At the r²SCAN+U level, La4CoO8 in C2/c, #15 shows an effective density of states in the valence band at room temperature of 3.6e+20 cm⁻³, an E(VB) − E(VB−1) in the spin channel of the valence-band maximum of 0.12 eV and an energy offset to the valence-band maximum of the other spin channel of 0.03 eV.
At the r²SCAN+U+rVV10 level, CrGe2Br6 in C2/m, #12 shows an effective density of states in the valence band at room temperature of 1.6e+20 cm⁻³, an E(VB) − E(VB−1) in the spin channel of the valence-band maximum of 0.71 eV and an energy offset to the valence-band maximum of the other spin channel of 1.12 eV.
At the r2SCAN level, CaGdON in P4/mmm, #123 shows an effective density of states in the valence band at room temperature of 6.3e+18 cm⁻³, an E(VB) − E(VB−1) in the spin channel of the valence-band maximum of 0.00 eV and an energy offset to the valence-band maximum of the other spin channel of 0.80 eV.
At the r²SCAN+U level, Na2CrSiO4(CO3) in P21/m, #11 shows an effective density of states in the valence band at room temperature of 1.3e+20 cm⁻³, an E(VB) − E(VB−1) in the spin channel of the valence-band maximum of 0.22 eV and an energy offset to the valence-band maximum of the other spin channel of 0.61 eV.